Simulation summary

## CaCl6CsSb(11-20) surface (P312, trigonal), 3.5 Å thick
HSE12 results
calculated band gap: 3.64 eV

## Al6CrTi (P4/mmm, tetragonal)
DFT-r2SCAN results
mean Bader charge (Ti): 0.88 e
mean Bader charge (Cr): -0.08 e
mean Bader charge (Al): -0.13 e